We ran PET-MAD-S 1.6+D3(BJ) (machine-learned potential) on rhombohedral ZnGaScO4 (R3m) and found that its conventional cell volume (hexagonal axes, 21 atoms) is 234.5 Å³. We ran DFT-r2SCAN on orthorhombic LTON (I212121) and found that its cell volume V (20 atoms) is 245.8 Å³ and its volume per atom is 12.29 Å³. When cubic AlNiVSc (F-43m) is calculated with DFT-PBE, the cell volume is 244.0 Å³, the number of atoms in the cell is 16 and the volume per atom is 15.25 Å³. We ran DFT-r2SCAN on Rb2AgCl7 (I4/mmm) and found that its volume of the unit cell (20 atoms) is 598.2 Å³ and its volume per atom is 29.91 Å³.